Calculated properties

Q: What does r2SCAN meta-GGA give for Ge3 K1 O9 Ta1 (space group P-6c2)?
A: The abs(C_Q) for Ge is 23.0 MHz, the position of the highest-frequency peak in the germanium NQR spectrum is 3.77 MHz, the EFG V_zz (Ta) is -5.12 ×10²¹ V/m², the electric field gradient asymmetry η at the tantalum nucleus is 0.00, the abs(C_Q) for Ta is 393 MHz and the position of the highest-frequency peak in the tantalum NQR spectrum is 84.2 MHz.

Q: What does r2SCAN meta-GGA give for Ba3BiO6 (barium bismuth oxide) (space group P21/c)?
A: The nearest-neighbour Bi–O distance is 2.10 Å and the nearest-neighbour Ba–O distance is 2.57 Å.

Q: What does r2SCAN+rVV10 give for Ge1 Se4 Tl2 Zn1 (space group I-42m)?
A: The calculated VBM–CBM gap is 0.7 eV.

Task: estimate the r2SCAN+U result for Sr2V3O9 (space group Cc).
Answer: G 39.8 GPa, tensile modulus 104 GPa, transverse contraction ratio 0.31, mass per unit volume 4.23 g/cm3, bulk modulus under hydrostatic loading 87.0 GPa and elastic anisotropy index Aᵁ 1.1

Task: estimate the HSE06 hybrid DFT result for Ba2BiBr (barium bismuth bromide) (space group R-3m) (-3% biaxial strain in the (0001) plane, other dimensions held).
Answer: calculated min. direct gap 1.366 eV and average in-plane stress (tensile positive) -1.886 GPa

Q: What does r2SCAN+rVV10 with HSE06 band edges give for Si vacancy in Cu2HgSiTe2Se2 (space group C2)?
A: The number of singly occupied orbitals in the 0 charge state is 0.00, the number of singly occupied orbitals in the -2 charge state is 0.00 and the number of singly occupied orbitals in the -3 charge state is 1.

Task: estimate the HSE06 hybrid DFT result for green phase Y211.
Answer: ion-clamped dielectric constant 4.18, n 2.04, optical birefringence 0.053, reflectivity below the band gap 0.118 and α_el 15.1 Å³ per formula unit

Task: estimate the rMS-RPBEl result for YZn4Ga (space group Cmmm).
Answer: volume per atom 17 Å^3/atom

Task: estimate the r2SCAN+rVV10 result for As16 Cd3 In8 Ru1 Sn4 (space group I-4m2).
Answer: volume per atom 28 Å^3/atom

Q: What does r2SCAN+U give for Ti5NbO12 (space group C2/m)?
A: The mean atoms-in-molecules (AIM) basin volume for Ti is 7.0 Å³, the mean atoms-in-molecules (AIM) basin volume for Nb is 9.0 Å³ and the mean atoms-in-molecules (AIM) basin volume for O is 12.4 Å³.

Q: What does r2SCAN meta-GGA give for a substitutionally disordered alloy of Mg0.625Cr0.375O (space group Fm-3m) (remark: The cell didn't keep the structure that is given, since it was strained by 7%, so its values are those of a distorted form)?
A: The volume per atom is 10 Å^3/atom.

Q: What does r2SCAN meta-GGA give for FeSi-type ruthenium monosilicide (space group P213)?
A: The stiffness coefficient c11 is 325 GPa, the stiffness coefficient c12 is 172 GPa and the stiffness coefficient c44 is 149 GPa.